DFT results

formula & space group & functional & result \\
\hline
VMoSe4 & P-6m2 & r2SCAN+rVV10 & conventional cell volume 123.6 Å³; number of formula units Z 1; volume per atom 20.60 Å³ \\
PbSi5Ge6 & P3m1 & DFT (PBE) & cell volume 285.5 Å³; number of formula units Z 1; volume per atom 23.79 Å³ \\
Ge5HfN8 & Pm, no. 6 & DFT (PBEsol) & cell volume 185.1 Å³; number of formula units Z 1; volume per atom 13.22 Å³ \\
CuAgCdSiS2Te2 & C2, no. 5 & DFT-LDA & cell volume V 379.5 Å³; number of formula units Z 2; volume per atom 23.72 Å³ \\
ordered Mg0.5Zn0.5O & C2/c, no. 15 & r2SCAN meta-GGA & cell volume (16 atoms) 167.7 Å³ \\
HfMoB4 & Immm, no. 71 & r2SCAN meta-GGA & volume of the conventional unit cell 111.1 Å³; number of atoms in the cell 12; volume per atom 9.262 Å³ \\
Ru & Fm-3m & DFT (PBE) & volume of the unit cell 55.34 Å³; number of atoms in the cell 4 \\
PtIn2 & Fm-3m, no. 225 & DFT (PBEsol) & volume of the unit cell (Z = 4) 258.9 Å³; volume per atom 21.58 Å³ \\
Fe3Ge & Pm-3m, no. 221 & PET-OMat-S (machine-learned potential) & cell volume (4 atoms) 47.98 Å³ \\
NiAl & P213 & r2SCAN meta-GGA & unit cell volume 95.94 Å³; number of formula units Z 4; volume per atom 11.99 Å³ \\
MoRuNi2 & I4/mmm, no. 139 & PET-OMat-S (machine-learned potential) & cell volume V (Z = 2) 101.4 Å³ \\
C16H28Cl2N4NiO8 & P-1 & r2SCAN+rVV10 & cell volume V (59 atoms) 524.5 Å³ \\
Hf3Si2 & P4/mbm, no. 127 & r2SCAN meta-GGA & unit cell volume 179.3 Å³; number of formula units Z 2 \\
Cs2BiOF5 & I4mm, no. 107 & r2SCAN+D3(BJ)-ATM & volume of the unit cell (Z = 2) 396.5 Å³ \\
Lu2TiCo3 & P2/m & MACE-MPA-0 (machine-learned potential) & unit cell volume 96.05 Å³; number of atoms in the cell 6; volume per atom 16.01 Å³ \\
LaAlF6 & R-3m, no. 166 & r2SCAN meta-GGA & unit-cell volume (hexagonal axes) 276.5 Å³; number of atoms in the cell 24; volume per atom 11.52 Å³ \\